Simulation summary

tetragonal intermetallic TaPt9Sn2 (P4/mmm) by r²SCAN → imaginary dielectric function ε_2 (interband only) at 3 eV 21, imaginary dielectric function ε_2 (interband only) at 5 eV 8.7
BaNi2Sn (R-3m) by r²SCAN → imaginary dielectric function ε_2 (interband only) at 3 eV 6.4, imaginary dielectric function ε_2 (interband only) at 5 eV 4.7
tetragonal intermetallic Ba2Pd3AuGa4 (P-4m2) by r²SCAN → imaginary dielectric function ε_2 (interband only) at 3 eV 5.5, imaginary dielectric function ε_2 (interband only) at 5 eV 4.6
monoclinic intermetallic LaIrPdSn2 (P21/m) by r²SCAN → imaginary dielectric function ε_2 (interband only) at 0.5 eV 52, imaginary dielectric function ε_2 (interband only) at 0.75 eV 57, imaginary dielectric function ε_2 (interband only) at 1 eV 43, imaginary dielectric function ε_2 (interband only) at 1.25 eV 24, imaginary dielectric function ε_2 (interband only) at 1.5 eV 15, imaginary dielectric function ε_2 (interband only) at 2 eV 10
hexagonal zirconium aluminum tin carbide Zr4AlSnC2 (P-6m2) by r²SCAN → imaginary dielectric function ε_2 (interband only) at 3 eV 14, imaginary dielectric function ε_2 (interband only) at 5 eV 11
tetragonal intermetallic Hf4PdZn3 (P4/mmm) by r²SCAN → imaginary dielectric function ε_2 (interband only) at 3 eV 13, imaginary dielectric function ε_2 (interband only) at 5 eV 8.7
monoclinic hafnium tantalum selenide Hf2TaSe6 (C2/m) by r²SCAN+rVV10 → imaginary dielectric function ε_2 (interband only) at 0.5 eV 1.3, imaginary dielectric function ε_2 (interband only) at 0.75 eV 1.6, imaginary dielectric function ε_2 (interband only) at 1 eV 0.69, imaginary dielectric function ε_2 (interband only) at 1.25 eV 2.5, imaginary dielectric function ε_2 (interband only) at 1.5 eV 6.1, imaginary dielectric function ε_2 (interband only) at 2 eV 15
hexagonal yttrium cobalt zinc boride YCo3ZnB (P6/mmm) by r²SCAN → imaginary dielectric function ε_2 (interband only) at 0.5 eV 41, imaginary dielectric function ε_2 (interband only) at 0.75 eV 46, imaginary dielectric function ε_2 (interband only) at 1 eV 47, imaginary dielectric function ε_2 (interband only) at 1.25 eV 32, imaginary dielectric function ε_2 (interband only) at 1.5 eV 25, imaginary dielectric function ε_2 (interband only) at 2 eV 17
tetragonal intermetallic Ga4Al (P4/mmm) by r²SCAN → imaginary dielectric function ε_2 (interband only) at 3 eV 11, imaginary dielectric function ε_2 (interband only) at 5 eV 2.9
rhombohedral intermetallic Ca3Pt7Cu2 (R-3m) by r²SCAN → imaginary dielectric function ε_2 (interband only) at 3 eV 11, imaginary dielectric function ε_2 (interband only) at 5 eV 5.0
tetragonal intermetallic YZrRh2 (P4/mmm) by r²SCAN → imaginary dielectric function ε_2 (interband only) at 3 eV 11, imaginary dielectric function ε_2 (interband only) at 5 eV 12
cubic magnesium gallium oxide Mg6GaO8 (Fm-3m) by r²SCAN → imaginary dielectric function ε_2 (interband only) at 3 eV 0.12, imaginary dielectric function ε_2 (interband only) at 5 eV 0.01
tetragonal intermetallic Sr3Ca12Al (P4/mmm) by r²SCAN → imaginary dielectric function ε_2 (interband only) at 0.5 eV 62, imaginary dielectric function ε_2 (interband only) at 0.75 eV 26, imaginary dielectric function ε_2 (interband only) at 1 eV 21, imaginary dielectric function ε_2 (interband only) at 1.25 eV 18, imaginary dielectric function ε_2 (interband only) at 1.5 eV 12, imaginary dielectric function ε_2 (interband only) at 2 eV 5.0
Nb2WCr (P4/mmm) by r²SCAN → imaginary dielectric function ε_2 (interband only) at 3 eV 21, imaginary dielectric function ε_2 (interband only) at 5 eV 19
IrBi3 (Im-3) by r²SCAN+rVV10 → imaginary dielectric function ε_2 (interband only) at 0.5 eV 8.6, imaginary dielectric function ε_2 (interband only) at 0.75 eV 11, imaginary dielectric function ε_2 (interband only) at 1 eV 29, imaginary dielectric function ε_2 (interband only) at 1.25 eV 31, imaginary dielectric function ε_2 (interband only) at 1.5 eV 35, imaginary dielectric function ε_2 (interband only) at 2 eV 34
Sr3Ag2As4 (C2/m) by r²SCAN+rVV10 → imaginary dielectric function ε_2 (interband only) at 3 eV 13, imaginary dielectric function ε_2 (interband only) at 5 eV 5.7